Calculated properties

Formula; Space group; Case; Method; Remark; Result; lab value
Li3 O4 Pu1; I4/mmm, no. 139; -; r²SCAN; -; formation energy -2.59 eV per atom; -
Cr2 Mo1 V1; F-43m, no. 216; -; r²SCAN; -; "interband ε2 (3 eV) 28; interband ε2 (5 eV) 13"; -
UH12C8O6; P-1, no. 2; -; r²SCAN+rVV10; -; "vibrational free energy (50 K) 206 meV/atom; vibrational free energy (100 K) 205 meV/atom; vibrational free energy (200 K) 199 meV/atom; vibrational free energy (298 K) 190 meV/atom; vibrational free energy (600 K) 141 meV/atom; vibrational free energy (1000 K) 41 meV/atom"; -
SiN1.333 glass; -; niobium-on-silicon substitution; HSE; "this method failed its lab check in oxides; a learned potential made the glass"; "standard deviation over sites of the transition level above valence band (+1/0) 0.28 eV; standard deviation over sites of the transition level above valence band (0/-1) 0.35 eV; standard deviation over sites of the transition level above valence band (+1/-1) 0.15 eV"; -
α-chromia; -; 600 K; r²SCAN+U; -; "frequency below which heat is carried (50%) 122 cm-1; frequency below which heat is carried (90%) 288 cm-1"; -
Al2 O7 Si2; C2/c, no. 15; antisite aluminum on the silicon sublattice; HSE; further charges may be stable; "transition level above valence band (0/-1) 1.54 eV; transition level below conduction band (0/-1) 5.65 eV"; -
Rh(001) deposited on YVO4(100); -; -; r²SCAN+rVV10 with HSE06 band edges; -; electron barrier 0.661 eV; -
Cd1 S1 Se4 Zn4; Imm2, no. 44; hydrogen interstitial defect; r²SCAN with HSE06 band edges; -; "transition level above valence band (+1/-1) 1.75 eV; transition level below conduction band (+1/-1) 0.55 eV"; -
C6H7BrO3; P212121, no. 19; -; r²SCAN+rVV10; -; "energy above hull 347 meV/atom; cohesive energy 4.56 eV/atom; density 2.09 g/cm³"; -
perovskite lanthanum yttrium oxide; -; (001) facet, 5.8 Å thick layer; r²SCAN+D3(BJ)-ATM; -; surface electron affinity 1.90 eV; -
Al1 F5 Mn1; Immm, no. 71; -; r²SCAN+rVV10; -; largest spin moment on one atom 4.354 μB; Al1 F5 Mn1 (phase not stated): ordered moment = 4.05 μB (for Mn, 1.2 K)
CoMn5O4; P4mm; -; r²SCAN, with independent particles; -; "film's extinction coefficient k at 193 nm 1.08; film's refractive index n at 193 nm 1.82"; -
Au1 Ni1 Te1; F-43m, no. 216; -; MACE-MPA-0 (machine-learned potential); -; lowest optical phonon at the zone centre (negative if imaginary) 88.71 cm⁻¹; -
Ba2ScInTe5; Cmc21; -; r²SCAN+rVV10; -; "elastic constant (C44) 15.0 GPa; elastic constant (C55) 28.4 GPa; elastic constant (C66) 19.7 GPa"; -
B6 Br1 K3 O10; R3m, no. 160; -; r²SCAN; -; "highest phonon frequency 1461 cm-1; highest longitudinal phonon frequency at gamma 1436 cm-1; mean phonon frequency 581 cm-1; Debye temperature of the mean phonon frequency 1114 K; widest phonon gap 118 cm-1; zero point energy 108.0 meV/atom"; -
Au1 Cr1 O2; R-3m, no. 166; -; r²SCAN+U shifted to the HSE06 gap; -; "refractive index at long wavelengths 2.82; electronic permittivity 7.96; refractive index at 589 nm 3.16; birefringence at long wavelengths 0.378; birefringence at 589 nm 0.623; onset of direct absorption at 1 per μm 2.79 eV"; -
Sc2 Y3; R-3m, no. 166; -; r²SCAN; -; net magnetic moment 0.00 μB per atom; -
Ag2 As1 Pd5; I4/mmm, no. 139; -; PET-MAD-S 1.6 (machine-learned potential); doubtful: it relaxed to a cell whose proportions differ from the given one's by over 8%; volume 15.5 Å³ per atom; -
Ca2ZnN2; I4/mmm; electrons; r²SCAN+SOC; The undoped crystal's own electrons and holes change the coefficient by 10 μV/K or more up to 10¹⁹ per cm³ at 900 K, and the second set's often at heavier doping and lower temperature too. Those values hang on the gap, and on giving electrons and holes the same relaxation time. r2SCAN usually makes a gap too narrow. HSE06 gives these bands a gap of 1.63 eV; "Seebeck coefficient at 900 K (doping 1e+18 per cm³) -292 μV/K; Seebeck coefficient at 900 K (doping 1e+19 per cm³) -547 μV/K; Seebeck coefficient at 900 K (doping 1e+20 per cm³) -365 μV/K; Seebeck coefficient at 900 K (doping 1e+21 per cm³) -170 μV/K"; -
Ge1 Sc4 Se3; I4/mmm, no. 139; -; r²SCAN; -; "mean Bader charge (Sc) 1.61 e; mean Bader charge (Ge) -1.94 e; mean Bader charge (Se) -1.50 e"; -
Ir1 Ni1; P4/nmm, no. 129; -; r²SCAN; -; mean spins with what they induce (Ni) 0.87 μB; -
As1 Ba1 I1 Sr1; R3m, no. 160; -; r²SCAN+rVV10; -; "nearest neighbours (Sr–As) 3.11 Å; nearest neighbours (Ba–As) 3.21 Å; nearest neighbours (Sr–I) 3.54 Å"; -
Bi1 Ga1 O3; R-3, no. 148; -; DFT-LDA; doubtful: it relaxed to a cell whose proportions differ from the given one's by over 8%; hole mass (harmonic mean over directions) 1.171 m_e; -
Al3 Co1 Nb2; P63/mmc, no. 194; -; r²SCAN; -; states at the Fermi level 0.63 per eV per atom; -